Calculations on CaGa2Sc (Amm2, no. 38) with r2SCAN meta-GGA yield an electrons per atom (filled shells, Sc 3d) of 1.6, a band centre from the Fermi level (filled shells, Sc 3d) of -1.15 eV, an electrons per atom (filled shells, Ga 4s) of 1.3, a band centre from the Fermi level (filled shells, Ga 4s) of -6.05 eV, an electrons per atom (filled shells, Ga 4p) of 2.8 and a band centre from the Fermi level (filled shells, Ga 4p) of -1.76 eV. Calculations on Au5Sn (Cmmm, no. 65) with r2SCAN meta-GGA yield an electrons per atom (filled shells, Au 5d) of 9.7, a band centre from the Fermi level (filled shells, Au 5d) of -4.54 eV, an electrons per atom (filled shells, Sn 5s) of 1.7, a band centre from the Fermi level (filled shells, Sn 5s) of -7.40 eV, an electrons per atom (filled shells, Sn 5p) of 2.8 and a band centre from the Fermi level (filled shells, Sn 5p) of -4.34 eV. Calculations on In2Se3 (C2/m, no. 12) with r2SCAN+rVV10 yield an electrons per atom (filled shells, In 5s) of 1.0, a band centre from the valence band top (filled shells, In 5s) of -5.52 eV, an electrons per atom (filled shells, In 5p) of 1.6, an electrons per atom (filled shells, Se 4p) of 4.5 and a band centre from the valence band top (filled shells, Se 4p) of -2.02 eV. Calculations on Be3K2Se4 (P2/c, no. 13) with r2SCAN meta-GGA yield an electrons per atom (filled shells, K 3p) of 6.0, a band centre from the valence band top (filled shells, K 3p) of -13.59 eV, an electrons per atom (filled shells, Se 4p) of 4.7 and a band centre from the valence band top (filled shells, Se 4p) of -1.96 eV. With r2SCAN meta-GGA, we obtain for Ge2RuZr6 (P-62m, no. 189) an electrons per atom (filled shells, Ge 4p) of 3.1 and a band centre from the Fermi level (filled shells, Ge 4p) of -2.65 eV. With r2SCAN meta-GGA, we obtain for IrZr (Cmcm, no. 63) an electrons per atom (filled shells, Zr 4d) of 3.0, a band centre from the Fermi level (filled shells, Zr 4d) of -2.78 eV, an electrons per atom (filled shells, Ir 5d) of 8.0 and a band centre from the Fermi level (filled shells, Ir 5d) of -2.99 eV. With r2SCAN meta-GGA, we obtain for AuInSr (Pnma, no. 62) an electrons per atom (filled shells, Au 5d) of 9.7, a band centre from the Fermi level (filled shells, Au 5d) of -4.78 eV, an electrons per atom (filled shells, In 5s) of 1.5, a band centre from the Fermi level (filled shells, In 5s) of -5.45 eV, an electrons per atom (filled shells, In 5p) of 2.7 and a band centre from the Fermi level (filled shells, In 5p) of -2.30 eV. With r2SCAN meta-GGA, we obtain for EuInPt2Si (P4/nmm, no. 129) an electrons per atom (filled shells, Eu 5d) of 1.7, a band centre from the Fermi level (filled shells, Eu 5d) of -3.45 eV, an electrons per atom (filled shells, Eu 4f) of 6.8, a band centre from the Fermi level (filled shells, Eu 4f) of -0.35 eV, an electrons per atom (filled shells, Pt 5d) of 9.0 and a band centre from the Fermi level (filled shells, Pt 5d) of -3.79 eV. Calculations on Ca3CoN3 (P6_3/m, no. 176) with r2SCAN meta-GGA yield an electrons per atom (filled shells, Co 3d) of 7.2, a band centre from the valence band top (filled shells, Co 3d) of -3.54 eV, an electrons per atom (filled shells, N 2p) of 4.6 and a band centre from the valence band top (filled shells, N 2p) of -2.42 eV. Calculations on YCr4Al8 (I4/mmm) with r2SCAN meta-GGA yield an electrons per atom (filled shells, Y 4d) of 2.2, a band centre from the Fermi level (filled shells, Y 4d) of -2.42 eV, an electrons per atom (filled shells, Cr 3d) of 5.1, a band centre from the Fermi level (filled shells, Cr 3d) of -2.45 eV, an electrons per atom (filled shells, Al 3p) of 2.2 and a band centre from the Fermi level (filled shells, Al 3p) of -3.65 eV. Calculations on CrB-type LaGa (Cmcm) with r2SCAN meta-GGA yield an electrons per atom (filled shells, Ga 4p) of 2.2 and a band centre from the Fermi level (filled shells, Ga 4p) of -1.52 eV. Calculations on InS8Zr4 (R-3m, no. 166) with r2SCAN+rVV10 yield an electrons per atom (filled shells, In 5s) of 1.7, a band centre from the Fermi level (filled shells, In 5s) of -3.66 eV, an electrons per atom (filled shells, In 5p) of 1.0, an electrons per atom (filled shells, Zr 4d) of 2.7, an electrons per atom (filled shells, S 3p) of 4.6 and a band centre from the Fermi level (filled shells, S 3p) of -3.92 eV. Calculations on AgAu6Sn (Amm2) with r2SCAN meta-GGA yield an electrons per atom (filled shells, Sn 5p) of 2.9 and a band centre from the Fermi level (filled shells, Sn 5p) of -4.23 eV. Calculations on AuInTi (P6_3/mmc, no. 194) with r2SCAN meta-GGA yield an electrons per atom (filled shells, Ti 3d) of 3.0, a band centre from the Fermi level (filled shells, Ti 3d) of -2.04 eV, an electrons per atom (filled shells, Au 5d) of 9.5, a band centre from the Fermi level (filled shells, Au 5d) of -5.69 eV, an electrons per atom (filled shells, In 5s) of 1.2 and a band centre from the Fermi level (filled shells, In 5s) of -6.58 eV. With r2SCAN meta-GGA, we obtain for CuF5Sr (C2/c, no. 15) an electrons per atom (filled shells, Cu 3d) of 8.6, a band centre from the valence band top (filled shells, Cu 3d) of -3.38 eV, an electrons per atom (filled shells, F 2p) of 5.7 and a band centre from the valence band top (filled shells, F 2p) of -1.89 eV. With r2SCAN+U, we obtain for ScCrNbO6 (P-31c) an electrons per atom (filled shells, O 2p) of 4.9 and a band centre from the valence band top (filled shells, O 2p) of -2.96 eV. With r2SCAN+rVV10, we obtain for NiSTe (P3m1, no. 156) an electrons per atom (filled shells, Ni 3d) of 8.7, a band centre from the Fermi level (filled shells, Ni 3d) of -2.74 eV, an electrons per atom (filled shells, Te 5s) of 1.9, a band centre from the Fermi level (filled shells, Te 5s) of -11.90 eV, an electrons per atom (filled shells, Te 5p) of 3.9 and a band centre from the Fermi level (filled shells, Te 5p) of -3.94 eV. Calculations on SrB2Se6 (Cmc21) with r2SCAN+rVV10 yield an electrons per atom (filled shells, B 2p) of 2.3, an electrons per atom (filled shells, Se 4p) of 4.3 and a band centre from the valence band top (filled shells, Se 4p) of -2.76 eV. With r2SCAN meta-GGA, we obtain for Tl2OsO2F4 (C2/m) an electrons per atom (filled shells, Tl 6s) of 1.9, a band centre from the valence band top (filled shells, Tl 6s) of -3.03 eV, an electrons per atom (filled shells, Tl 6p) of 0.4, a band centre from the valence band top (filled shells, Tl 6p) of -4.52 eV, an electrons per atom (filled shells, Os 5d) of 5.1 and a band centre from the valence band top (filled shells, Os 5d) of -4.71 eV. Calculations on GaINiO6 (P-31c, no. 163) with r2SCAN meta-GGA yield an electrons per atom (filled shells, I 5p) of 1.5, a band centre from the valence band top (filled shells, I 5p) of -6.82 eV, an electrons per atom (filled shells, O 2p) of 4.9 and a band centre from the valence band top (filled shells, O 2p) of -3.22 eV. With r2SCAN meta-GGA, we obtain for Ba2Ga3Zn2 (C2/m, no. 12) an electrons per atom (filled shells, Ba 5p) of 6.0, a band centre from the Fermi level (filled shells, Ba 5p) of -13.97 eV, an electrons per atom (filled shells, Zn 3d) of 10, a band centre from the Fermi level (filled shells, Zn 3d) of -7.51 eV, an electrons per atom (filled shells, Ga 4s) of 1.4 and a band centre from the Fermi level (filled shells, Ga 4s) of -6.23 eV. Calculations on Rh6SnZn5 (Cmmm, no. 65) with r2SCAN meta-GGA yield an electrons per atom (filled shells, Sn 5p) of 2.8 and a band centre from the Fermi level (filled shells, Sn 5p) of -4.28 eV. With r2SCAN meta-GGA, we obtain for AuBa2NNi (P4/mmm, no. 123) an electrons per atom (filled shells, N 2p) of 4.5 and a band centre from the Fermi level (filled shells, N 2p) of -3.81 eV. Calculations on K4Np3VTe8 (R-3m) with r2SCAN+rVV10 yield an electrons per atom (filled shells, K 3p) of 6.0, a band centre from the Fermi level (filled shells, K 3p) of -14.21 eV, an electrons per atom (filled shells, Np 6d) of 2.1, an electrons per atom (filled shells, Np 5f) of 4.1, a band centre from the Fermi level (filled shells, Np 5f) of -0.87 eV and an electrons per atom (filled shells, V 3d) of 3.7. Calculations on B2 MnRh with r2SCAN meta-GGA yield an electrons per atom (filled shells, Mn 3d) of 5.5, a band centre from the Fermi level (filled shells, Mn 3d) of -2.84 eV, an electrons per atom (filled shells, Rh 4d) of 8.5 and a band centre from the Fermi level (filled shells, Rh 4d) of -2.61 eV. With r2SCAN+U+rVV10, we obtain for Cl4FeK2 (P2_1, no. 4) an electrons per atom (filled shells, K 3p) of 6.0, a band centre from the valence band top (filled shells, K 3p) of -12.60 eV, an electrons per atom (filled shells, Fe 3d) of 6.2, a band centre from the valence band top (filled shells, Fe 3d) of -3.65 eV, an electrons per atom (filled shells, Cl 3p) of 5.7 and a band centre from the valence band top (filled shells, Cl 3p) of -2.54 eV. Calculations on O12P3U2 (Cc, no. 9) with r2SCAN+U yield an electrons per atom (filled shells, U 6d) of 1.5, a band centre from the valence band top (filled shells, U 6d) of -5.92 eV, an electrons per atom (filled shells, U 5f) of 2.5, a band centre from the valence band top (filled shells, U 5f) of -2.27 eV, an electrons per atom (filled shells, P 3p) of 1.0 and a band centre from the valence band top (filled shells, P 3p) of -6.97 eV. Calculations on IrPtRuTi (Pmmm, no. 47) with r2SCAN meta-GGA yield an electrons per atom (filled shells, Pt 5d) of 8.8 and a band centre from the Fermi level (filled shells, Pt 5d) of -4.18 eV. Calculations on AmCsSe2 (R-3m, no. 166) with r2SCAN+rVV10 yield an electrons per atom (filled shells, Cs 5p) of 5.9, a band centre from the Fermi level (filled shells, Cs 5p) of -8.98 eV, an electrons per atom (filled shells, Am 6d) of 1.9, an electrons per atom (filled shells, Am 5f) of 6.4, a band centre from the Fermi level (filled shells, Am 5f) of -0.82 eV and an electrons per atom (filled shells, Se 4p) of 4.7. Calculations on K2C4O2S2·2H2O (P2_1/c, no. 14) with r2SCAN+rVV10 yield an electrons per atom (filled shells, K 3p) of 6.0, a band centre from the valence band top (filled shells, K 3p) of -12.51 eV, an electrons per atom (filled shells, H 1s) of 0.4, a band centre from the valence band top (filled shells, H 1s) of -7.98 eV, an electrons per atom (filled shells, C 2p) of 2.3 and a band centre from the valence band top (filled shells, C 2p) of -5.67 eV. With r2SCAN+rVV10, we obtain for AuKTe3Zr (P2_1/m, no. 11) an electrons per atom (filled shells, K 3p) of 6.0, a band centre from the valence band top (filled shells, K 3p) of -14.67 eV, an electrons per atom (filled shells, Au 5d) of 9.7, a band centre from the valence band top (filled shells, Au 5d) of -4.72 eV, an electrons per atom (filled shells, Zr 4d) of 2.8 and a band centre from the valence band top (filled shells, Zr 4d) of -3.03 eV. Calculations on CeCsSe4Si (P2_12_12_1, no. 19) with r2SCAN+rVV10 yield an electrons per atom (filled shells, Se 4p) of 4.6 and a band centre from the valence band top (filled shells, Se 4p) of -2.79 eV.